Calculations on orthorhombic Ti3VAl2 [Cmmm, no. 65] with DFT-r2SCAN yield a formation energy per atom of -0.32 eV atom⁻¹. Calculations on Na(i) diffusion in MoS2 (moly disulfide) (bulk 2H, singly positive) with DFT-HSE06 (remark: r2SCAN's barrier changed by -0.16 eV from the smaller supercell to the larger, so it may not be converged in the cell's size; this method missed its lab check) yield a barrier height for (0 0 1) in-plane migration of 1.07 eV.